Calculated properties

With r²SCAN+rVV10, we obtain for ThSbSe (P4/nmm) a solar absorptivity of a planar surface of 52 %, a plasmonic FOM (−Re ε/Im ε) at 1064 nm of 0.77, a R(1064 nm) of 63 %, a daylight transmittance at a film thickness of 10 nm of 51 %, a reflectance contrast between polarisations at 1064 nm of 44 points and a second-highest principal plasma energy divided by the highest of 1.
Calculations on Cs2NaInF6 double perovskite with HSE06 (remark: without LO-TO splitting) yield a top zone-centre optical mode of 477 cm-1.
Calculations on ordered Ti0.5Hf0.5C (P4/mmm) with PET-OMat-S (machine-learned potential) yield a G_Hill of 159.8 GPa, a modulus of elasticity (Hill average) of 390.2 GPa, a stiffness matrix element C11 of 444.5 GPa, a stiffness matrix element C12 of 145.4 GPa, a stiffness matrix element C13 of 110.0 GPa and a stiffness matrix element C33 of 478.5 GPa.
With B3LYP, we obtain for YScGa4N6 (Cm) ((100)-plane biaxial strain: -0.8%) a calculated band gap of 4.38 eV.